Simulation summary

MACE-MPA-0 (machine-learned potential) predicts that LaYO₃ [R-3] has a conventional cell volume (hexagonal axes) of 490.7 Å³ and a number of atoms in the cell of 30.

PBE+D3(BJ) gives MoSSe [P-3m1] a cell volume of 111.0 Å³ and a number of atoms in the cell of 6.